compound; symmetry; method; result
Mg2HfNi9; R-3m; r2SCAN; "E above hull 31 meV/atom; cohesive energy 4.52 eV per atom; DOS at EF 0.74 per eV per atom; γ_bare 20.9 mJ/(mol K²); density ρ 8.34 g cm⁻³; DFT+SOC formation energy -0.218 eV per atom"
Sc6Fe2Al; Immm; r2SCAN; "E above hull 54 meV/atom; cohesive energy 4.25 eV per atom; DOS at EF 0.77 per eV per atom; γ_bare 16.29 mJ/(mol K²); density ρ 3.70 g cm⁻³"
Cu2MgSbS4; I-42m; r2SCAN; "E above hull 121 meV/atom; cohesive energy 3.53 eV per atom; DOS at EF 0.43 per eV per atom; γ_bare 8.00 mJ/(mol K²); density ρ 3.91 g cm⁻³; DFT+SOC formation energy -0.547 eV per atom"
LuNi5; P6/mmm; r2SCAN; "E above hull 0.0 meV/atom; cohesive energy 4.90 eV per atom; DOS at EF 0.72 per eV per atom; γ_bare 10.20 mJ/(mol K²); density ρ 10.04 g cm⁻³"